crystal & space group & functional & remark & total spin moment [μB per formula unit] \\
\hline
NiSmSb2 & #129 & r2SCAN & 4f moments left out & 0.00 \\
ilmenite CdTiO3 & R-3 & r2SCAN & - & 0.00 \\
monoclinic Dy2O3 & C2/m & r²SCAN+rVV10 & 4f moments left out & 0.00 \\
TaTiAgSrO6 & #146 & r2SCAN & - & 0.00 \\
TaSnS2 & #194 & r2SCAN & - & 0.00 \\
FeBaKF6 & #149 & r²SCAN+U & - & 0.00 \\
rock-salt TaC & Fm-3m & r2SCAN & - & 0.00 \\
Ni12Co2TiZr & #139 & BEEF-vdW & another spin order may be lower & 6.97 \\
In2CdCl6 & #149 & r²SCAN+rVV10 & - & 0.00 \\
magnesium superoxide & #33 & r²SCAN+rVV10 & - & 0.00 \\
SnMgAsP & #160 & r2SCAN & - & 0.00 \\
Cu2NdGeP & #107 & MS-B86bl & another spin order may be lower & 3.31 \\
MnAuCl4 & C2/c & r²SCAN+U+rVV10 & - & 0.00 \\
La4SrON4 & #79 & HSE06 & - & 0.00 \\
YNi3 & Pm-3m & PBEsol & - & 0.28 \\
ScMoC2 & P63/mmc & PBEsol & - & 0.00 \\
Fe3Pb2O6Cl & #2 & r²SCAN+U & the magnetic order is undecided & 5.00 \\
Pd2Co3Pt2Ni & I-4m2 & HSE06 & another spin order may be lower & 9.16 \\
Cr2Ni5Rh & I4/mmm & r2SCAN & doubtful: the run may have ended in a false, metastable or unconverged electronic or spin state; another spin order may be lower & 6.42 \\
V2NbBi3O12 & #81 & r2SCAN & - & 0.00 \\
NpPS4 & I41/acd & r2SCAN & - & 0.00 \\
L-antimony(III) oxyfluoride & - & r2SCAN & - & 0.00 \\
Os2Re2BaSi4 & #12 & BEEF-vdW & - & 0.00 \\
Al28SiC20 & R-3 & r2SCAN & - & 0.00 \\
Ba3P14 & P-3m1 & r²SCAN+rVV10 & - & 0.00 \\
GaIn3P4 & #31 & r2SCAN & - & 0.00 \\
Mo15S19 & #176 & r2SCAN & the magnetic order is undecided & 0.88 \\
V3BeN4 & #186 & r2SCAN & the magnetic order is undecided & 0.75 \\
BeOsHoB & #19 & PBE & 4f moments left out & 0.00 \\
CuBaBSe3 & #4 & HSE06 & - & 0.00 \\
ZrHfC & #74 & r2SCAN & - & 0.00 \\
Ga2Fe2Se5 & #12 & r²SCAN+rVV10 & - & 0.00 \\